Calculations on amorphous Al61P25Si14 oxide with r²SCAN+rVV10 (remark: a learned potential made the glass) yield an average Al Born effective charge Z* of 2.79 e, an average O Born effective charge Z* of -1.66 e, an average P Born effective charge Z* of 3.53 e and an average Si Born effective charge Z* of 3.15 e.
Calculations on TiMoZn2 (space group P4/mmm) with DFT-r2SCAN yield a ρλ product along the least favorable axis of 20.7 ×10⁻¹⁶ Ω m².
Calculations on the (111) surface of L12 YPd3 (space group Pm-3m) (9.4 Å film) with DFT-PBEsol yield a surface energy σ of 1.61 J/m2.
With r²SCAN+rVV10, we obtain for Ca₂CI (space group P2/m) an atomic volume of 26.8 Å³/atom.
With DFT-r2SCAN, we obtain for ZnAu₂Ni (space group P4mm) an ω_p of 6.43 eV, a v_F,rms of 7.37 ×10⁵ m/s, a ρλ of 9.39 ×10⁻¹⁶ Ω m², a smallest principal plasma frequency of 6.09 eV, a largest principal value of ω_p of 7.06 eV and a product of resistivity and electron mean free path along the most favourable axis of 8.74 ×10⁻¹⁶ Ω m².
Calculations on Cu₄Zr₂HfSi₄ (space group Immm) with DFT-r2SCAN yield an ω_p of 3.43 eV, a v_F,rms of 3.90 ×10⁵ m/s, a ρλ of 18.5 ×10⁻¹⁶ Ω m², a smallest principal plasma frequency of 3.01 eV, a largest principal value of ω_p of 4.00 eV and a product of resistivity and electron mean free path along the most favourable axis of 13.7 ×10⁻¹⁶ Ω m².
Calculations on Li2CaPuF8 (space group I-4) with DFT-r2SCAN yield a distance between the nearest lithium and fluorine atoms of 1.90 angstrom, a distance between the nearest plutonium and fluorine atoms of 2.25 angstrom and a distance between the nearest calcium and fluorine atoms of 2.33 angstrom.
Calculations on Co₃₀Tm₆P₁₉ (space group P6̄) with DFT-r2SCAN yield an atomic volume of 11.8 Å³/atom.
Calculations on NiLi₂Br₅ (space group Cm) (-1.6% biaxial strain in the (010) plane) with PBEsol+DMFT yield a computed band gap of 0.00 eV.
With r²SCAN+rVV10 with HSE06 band edges, we obtain for a Te(I) center in rhombohedral antimony triiodide (remark: further charges may be stable) an acceptor ionization energy (0/1-) of 0.73 eV and a charge-state transition level (0/1-) under the CBM of 1.88 eV.
With r²SCAN+rVV10, we obtain for C₁₂H₉CdN₃O₄ (space group P1̄) a N 2p electron count per atom (filled states) of 3.3, an occupied N 2p band center relative to the valence band maximum of -4.54 eV, a H 1s electron count per atom (filled states) of 0.7 and an occupied H 1s band center relative to the valence band maximum of -5.71 eV.
Calculations on β-AgVO3 (space group Cm) with DFT-HSE06 yield a computed direct band gap of 2.78 eV.
With r²SCAN, for the best-conducting or the mean polarisation, we obtain for α-Zr₅Si₄ (remark: above a zero of ε1 at 1.00 eV that is too damped to count) a lowest plasmon energy (best-conducting or mean polarization) of 17.78 eV.
Calculations on SnCuAgY (space group F4̄3m) with DFT (LDA) yield a computed band gap of 0.00 eV.
Calculations on GaNi₈Co₇ (space group I4/mmm) with DFT-r2SCAN yield an atomic volume of 10.8 Å³/atom.
With DFT-PBEsol, we obtain for Al3InP2Sb2 (space group Cm) a polycrystalline P-wave velocity of 5.134 km s⁻¹, a polycrystalline transverse sound velocity of 2.835 km s⁻¹ and a Debye temperature (elastic) of 319.2 K.